Computed values

r2SCAN run on O5S2Sm2Ti2 (I4/mmm) finished: EFG tensor eigenvalue V_zz for Ti = 2.65 ×10²¹ V/m², asymmetry parameter of the electric field gradient at Ti = 0.00, unsigned quadrupole coupling constant (QCC) of Ti = 15.8 MHz, highest-frequency Ti NQR line = 3.39 MHz, EFG tensor eigenvalue V_zz for S = 1.17 ×10²¹ V/m², asymmetry parameter of the electric field gradient at S = 0.00
r2SCAN run on Au9Mg2 (C2/m) finished: E_f = -0.30 eV/atom
r2SCAN with spin–orbit coupling run on Be12Cr (I4/mmm) finished: magnetocrystalline anisotropy K = 0.068 MJ/m³, μ₀H_a = 0.80 T, magnetic hardness parameter κ = 1.37, upper bound on (BH)_max = 9 kJ/m³, spin magnetisation = 0.21 T [expt.: saturation moment per atom 0.023 μB (Mn12Th type)]
the study of a defect (r2SCAN, against HSE06's band edges) run on Zn2TiO4 (P4322), interstitial Cu finished: E_form (mid-gap Fermi level, growth conditions favoring the defect) = 1.85 eV, midgap interstitial formation energy E_form relative to the elemental phase = 1.85 eV